DFT results

| formula | symmetry | system | functional | surface ionization energy [eV] |
|---|---|---|---|---|
| monoclinic Ga4AlAsSb4 | Cm | (010) slab, t_film = 6.4 Å | DFT-HSE06 | 5.1 |